First-principles data

r²SCAN+U predicts that the (001) surface of SrNiRuO6 (C2) (ending in half a plane of Sr over 3 O) has a surface energy of 0.88 J/m2.

r²SCAN+rVV10 gives the (100) facet of C8H10Cl2MnN4O2 (C2/c) (H termination above C) a surface energy of 0.15 J/m2.

OFR2 predicts that the (110) facet of Ge3Se4 (C2/m) (14.3 Å film) (remark: doubtful: it includes the strain energy of another functional's geometry) has a surface energy of 0.20 J/m2.

r2SCAN predicts that the (2-1-12) surface of BaRu2O6 (P-31m) has a surface energy of 0.80 J/m2.

r2SCAN predicts that the (10-14) facet of Zn3GaAlO6 (R3m) has a surface energy of 1.36 J/m2.

r²SCAN+rVV10 predicts that the (010) facet of CuBeGaSe3 (Cm) has a surface energy of 0.56 J/m2.

r2SCAN predicts that the (11-20) facet of Tl3TeO3F3 (R3m) has a surface energy of 0.23 J/m2.

r2SCAN predicts that the (104) surface of Fe5Ni3 (P4/mmm) has a surface energy of 2.34 J/m2.

r2SCAN predicts that the (110) surface of HoRu2B2 (Fddd) has a surface energy of 2.13 J/m2.

r2SCAN predicts that the (110) facet of NbV2B4 (Immm) has a surface energy of 3.02 J/m2.

r2SCAN predicts that the (001) facet of Ti5Si2P2 (Cmce) (2 Ti termination above Si) has a surface energy of 1.99 J/m2.

r2SCAN gives the (100) facet of HfTiB4 (I-4m2) (6.4 Å film) a surface energy of 3.80 J/m2.